DFT results

- Rb2Se3(010) on Co3O4(100): r²SCAN+rVV10 separation work 0.94 J/m^2, shortest nearest-neighbour distance across the interface 2.36 Å, interface dipole potential -3.24 eV
- Mo(111)/1L SnSe contact: r²SCAN+rVV10 with HSE06 band edges (remark: the sheet didn't stay whole; this method failed a lab check: a barrier's change between two contacts, against spectra) electron barrier height 0.680 eV, hole barrier height 0.865 eV
- PtPd4Ta2 in C2/m, #12: DFT-r2SCAN Ta-5d N(E_F) per eV per Ta atom 0.79, Pd-4d N(E_F) per eV per Pd atom 0.19, Pt-5d N(E_F) per eV per Pt atom 0.28
- NbSi3 on amorphous HfO2: DFT-r2SCAN (remark: a learned potential made the glass) work function of the separated electrode 4.654 eV, unrelaxed work of separation 1.647 J/m^2
- AuCs4Br7 in C2/m, #12: r²SCAN+rVV10 calculated band gap with SOC 0.00 eV
- NbHf3Sc4N8 in R-3m, #166: DFT-r2SCAN K_0 249 GPa
- Bi6AuPd(11-20) in R-3, #148, film 3.5 angstroms in thickness: DFT-HSE06 work function φ 4.55 eV
- SnGaCuRhLa in P4/nmm, #129: DFT-r2SCAN L* value 76, redness (a*) 6, b* 6, C*_ab 8